| Formula | Symmetry | Theory | Result |
|---|---|---|---|
| NbRuSi | F-43m | DFT-PBEsol | unit-cell volume 200.7 Å³; number of formula units Z 4 |
| ScAl3N4 | Pmm2 | DFT-r2SCAN | unit-cell volume 90.88 Å³; number of formula units Z 1; volume per atom 11.36 Å³ |